- Ti2MnNiSi2 (space group Pmn21): r²SCAN+rVV10 unit cell volume (Z = 2) 160.6 Å³
- Ca1 Pd1 Sn2 (space group Cmcm): DFT (PBE) unit cell volume (16 atoms) 380.6 Å³
- Ba1 Bi1 Hg1 (space group P6₃/mmc): r2SCAN meta-GGA cell volume (Z = 2) 214.9 Å³, volume per atom 35.82 Å³
- Ag1 Cu1 In6 (space group C2/m): SevenNet-l3i5 (machine-learned potential) cell volume V (16 atoms) 398.0 Å³
- Be1 Cs1 I5 Mg1 (space group P1): DFT (PBEsol) unit cell volume (Z = 1) 323.6 Å³
- As2 Cr4 Mn3 Te6 (space group R3̄m): r²SCAN+rVV10 conventional cell volume (hexagonal axes, Z = 3) 1021 Å³
- NaMnCl3 (space group R-3): PET-OMat-S (machine-learned potential) unit cell volume (hexagonal axes) 718.9 Å³, number of atoms in the cell 30
- Mg2Zn2OTe3 (space group Cm): r2SCAN meta-GGA cell volume 400.1 Å³, number of formula units Z 2, volume per atom 25.01 Å³
- Ca1 Mg2 O8 V2 (space group R3m): HSE06 hybrid DFT unit cell volume (hexagonal axes) 463.5 Å³, number of atoms in the cell 39, volume per atom 11.89 Å³
- MgPd2Ag (space group C2/m): DFT (PBEsol) volume of the conventional unit cell 123.8 Å³, number of formula units Z 2
- ordered In₀.₅Ga₀.₅O (space group R3̄m): MACE-MPA-0 (machine-learned potential) unit cell volume (hexagonal axes, 12 atoms) 160.8 Å³
- Nb6Cr7 (space group R-3m): DFT (PBEsol) cell volume (hexagonal axes) 559.3 Å³, number of atoms in the cell 39, volume per atom 14.34 Å³
- Ni3 Ru1 Y4 (space group I4/mmm): r2SCAN meta-GGA cell volume 615.7 Å³, number of atoms in the cell 32, volume per atom 19.24 Å³
- L12 TiIr3 (space group Pm-3m): vdW-DF3-opt1 cell volume V (4 atoms) 56.96 Å³
- As8 In7 Mn1 S32 (space group I4̄): r²SCANh cell volume V 2512 Å³, number of atoms in the cell 96
- As1 Cd1 P1 Sn1 (space group I2₁2₁2₁): r2SCAN meta-GGA cell volume V (16 atoms) 430.1 Å³